{"compound": "GaPd2Y", "space_group": "Fm-3m, #225", "method": "r2SCAN", "formation energy [eV/atom]": -0.81}
{"compound": "Ca2N3Sb", "space_group": "C2/m, #12", "method": "r2SCAN", "formation energy [eV/atom]": -0.66}
{"compound": "InRh2Ti", "space_group": "Fm-3m, #225", "method": "LDA", "formation energy [eV/atom]": -0.69}
{"compound": "Cu2S4Ta", "space_group": "I-42m, #121", "method": "r2SCAN+rVV10", "formation energy [eV/atom]": -0.63}
{"compound": "B5CMg3", "space_group": "P-62m, #189", "method": "r2SCAN", "formation energy [eV/atom]": -0.18}
{"compound": "AlBP2", "space_group": "P-4m2", "method": "r2SCAN", "formation energy [eV/atom]": -0.34}
{"compound": "lanthanum scandium oxide", "space_group": "P-6m2, #187", "method": "MS2", "formation energy [eV/atom]": -3.38}
{"compound": "As2CsCuFe", "space_group": "P4/nmm, #129", "method": "r2SCAN", "formation energy [eV/atom]": -0.29}
{"compound": "BiMnNa", "space_group": "P63mc, #186", "method": "r2SCAN+rVV10", "formation energy [eV/atom]": -0.20}
{"compound": "Ac2O2Se", "space_group": "Amm2, #38", "method": "PBE", "formation energy [eV/atom]": -3.02}
{"compound": "CaNi2P2", "space_group": "I4/mmm, #139", "method": "r2SCAN", "formation energy [eV/atom]": -0.93}
{"compound": "Ga2Mn", "space_group": "P4/mmm, #123", "method": "r2SCAN+rVV10", "formation energy [eV/atom]": -0.18}
{"compound": "ordered Na1.75Li0.25O", "space_group": "P-43m, #215", "method": "PBEsol", "formation energy [eV/atom]": -1.26}
{"compound": "Li2BeO2", "space_group": "I-42d", "method": "r2SCAN", "formation energy [eV/atom]": -2.31}
{"compound": "AlF6NaZn", "space_group": "Imma, #74", "method": "r2SCAN", "formation energy [eV/atom]": -3.23}
{"compound": "K2Na8O5", "space_group": "I4/m", "method": "r2SCAN", "formation energy [eV/atom]": -1.28}